Calculated properties

orthorhombic PtRu<sub>5</sub> in Pmmn by DFT-r2SCAN → cell volume (12 atoms) 166.0 Å³
hexagonal InZrScN in P6<sub>3</sub>mc by DFT-r2SCAN → cell volume 138.4 Å³, number of formula units Z 2, volume per atom 17.30 Å³
monoclinic Al<sub>2</sub>SeS<sub>2</sub> in Cc by r²SCAN+rVV10 → cell volume (Z = 4) 447.2 Å³
triclinic As<sub>8</sub>S<sub>9</sub>Cl<sub>2</sub> in P1 by r²SCAN+rVV10 → cell volume (19 atoms) 506.0 Å³, volume per atom 26.63 Å³
orthorhombic CoSCl in Pmmn by r²SCAN+rVV10 → cell volume (6 atoms) 105.8 Å³
trigonal Pb<sub>2</sub>AgLi<sub>3</sub>Te<sub>4</sub> in P3m1 by r²SCAN+rVV10 → cell volume (Z = 1) 276.1 Å³
B2 nickel monoaluminide in Pm-3m by SCAN → cell volume (2 atoms) 23.18 Å³, volume per atom 11.59 Å³
tetragonal Sc<sub>2</sub>Ba<sub>3</sub>O<sub>7</sub> in I4/mmm by DFT-r2SCAN → cell volume 378.0 Å³, number of atoms in the cell 24
rhombohedral AlInAs<sub>2</sub> in R3m by optB86b-vdW → cell volume (hexagonal axes) 309.4 Å³, number of formula units Z 3
monoclinic AlScN<sub>2</sub> in C2/m by DFT-r2SCAN → cell volume 159.3 Å³, number of formula units Z 4
orthorhombic plumbous oxide by rev-vdW-DF2 → cell volume (8 atoms) 157.2 Å³
monoclinic Al<sub>5</sub>Ru<sub>3</sub> in C2/m by DFT-r2SCAN → cell volume 220.6 Å³, number of atoms in the cell 16
triclinic Al<sub>8</sub>Ag<sub>7</sub>NaO<sub>16</sub> in P1 by r²SCANh → cell volume 403.8 Å³, number of formula units Z 1, volume per atom 12.62 Å³
KY(SO4)2 in P-3 by DFT-r2SCAN → cell volume (12 atoms) 186.7 Å³, volume per atom 15.56 Å³
tetragonal SnInCu<sub>2</sub> in P4/mmm by PET-OMat-S (machine-learned potential) (remark: doubtful: it relaxed to a cell whose proportions differ from the given one's by over 8%) → cell volume (Z = 1) 73.14 Å³, volume per atom 18.29 Å³
RuPdGa2 in P4/mmm by DFT-r2SCAN → cell volume (4 atoms) 55.70 Å³